| formula | symmetry | functional | result |
|---|---|---|---|
| Lu6 S1 Se1 Te1 | Cm | r2SCAN | unit-cell volume (Z = 2) 448.7 Å³; volume per atom 24.93 Å³ |
| CaSc2S4 | Pnma | r2SCAN | unit cell volume 581.3 Å³; number of atoms in the cell 28 |
| Ba1 O6 Sr1 Ti2 | P4/mmm | PBEsol+U | conventional cell volume (10 atoms) 125.6 Å³ |
| Nb4 Pt3 Rh1 | P4/mmm | r2SCAN | unit-cell volume (8 atoms) 128.3 Å³ |
| Cs1 O8 P2 Ta1 | C2/m | r2SCAN | unit-cell volume (Z = 2) 406.3 Å³ |
| Hf1 O8 Ti2 Zr1 | Pm | PBE | unit cell volume 227.9 Å³; number of formula units Z 1 |
| Co1 Cu4 Hf1 | F-43m | PBEsol | unit cell volume 301.9 Å³; number of atoms in the cell 24 |
| TiO$_2$-II | - | r2SCAN | unit cell volume (Z = 4) 122.6 Å³; volume per atom 10.22 Å³ |
| Al1 Co2 Zr1 | Pm-3m | MACE-MPA-0 (machine-learned potential) | unit cell volume (16 atoms) 223.2 Å³ |
| Au3 C6 N6 Pd1 Rb1 | P312 | PBEsol | conventional cell volume (Z = 1) 322.5 Å³ |
| BaGa2B2O7 | Cmcm | PBEsol | unit cell volume (48 atoms) 589.2 Å³; volume per atom 12.28 Å³ |
| Ba1 Ca3 Ga2 | Cmmm | r2SCAN | cell volume V 438.4 Å³; number of atoms in the cell 12 |
| Co1 Ir2 Ru1 | P4/mmm | r2SCAN | conventional cell volume (Z = 1) 53.08 Å³; volume per atom 13.27 Å³ |
| YNi2GeAs | I4mm | HSE06 | unit-cell volume (10 atoms) 157.4 Å³; volume per atom 15.74 Å³ |
| Sn3TeSe2 | P-3m1 | vdW-DF3-opt2 | unit cell volume (6 atoms) 172.4 Å³; volume per atom 28.74 Å³ |
| O6 Si2 Sn1 | C2 | PBE | unit cell volume 267.1 Å³; number of formula units Z 2 |
| As1 Ca1 Li1 | P-6m2 | r2SCAN+D3(BJ) | unit-cell volume (3 atoms) 63.06 Å³ |
| Br8 Cd1 Fe2 Tl1 | P1 | r2SCAN+U+rVV10 | unit cell volume (12 atoms) 383.5 Å³ |
| Zr3Se2 | I4/mmm | r2SCAN+rVV10 | unit cell volume 216.3 Å³; number of atoms in the cell 10; volume per atom 21.63 Å³ |
| Al6 Mn2 Sb6 Te3 Zn1 | R3 | r2SCAN+rVV10 | conventional cell volume (hexagonal axes) 1589 Å³; number of formula units Z 3; volume per atom 29.43 Å³ |
| Ba1 C1 Cl1 N1 S1 | P2$_1$/m | r2SCAN | unit cell volume (Z = 2) 235.6 Å³ |
| Al1 K1 Se2 | I4/mcm | PBEsol+D3(BJ) | volume of the conventional unit cell (16 atoms) 378.2 Å³ |
| AlB2-type NbB2 | P6/mmm | rev-vdW-DF2 | volume of the unit cell (Z = 1) 27.73 Å³; volume per atom 9.242 Å³ |
| Al2 O6 Sr1 Ti1 | I-42m | PBEsol | unit-cell volume (20 atoms) 196.7 Å³ |
| SnPtSe4 | P2/m | PBE+D3(BJ) | volume of the unit cell (Z = 1) 134.9 Å³ |
| rock-salt VO | - | LDA | unit cell volume 68.48 Å³; number of atoms in the cell 8 |
| ZrTi2 | P6/mmm | r2SCAN | unit cell volume (3 atoms) 58.03 Å³; volume per atom 19.34 Å³ |
| Ag1 Mg2 Sn1 | P4/mmm | r2SCAN | unit cell volume 83.40 Å³; number of atoms in the cell 4 |
| Ca1 O3 Ta1 | P4/mbm | LDA | unit cell volume 118.2 Å³; number of atoms in the cell 10 |
| S1 Se2 Te1 Zr2 | Pm | PBE+D3(BJ) | unit cell volume (6 atoms) 151.2 Å³; volume per atom 25.19 Å³ |
| Ca1 Ga2 Ni2 | Fmmm | PBEsol | conventional cell volume 323.6 Å³; number of atoms in the cell 20 |
| Al1 B3 N4 | C2/m | rev-vdW-DF2 | volume of the unit cell (Z = 4) 313.1 Å³ |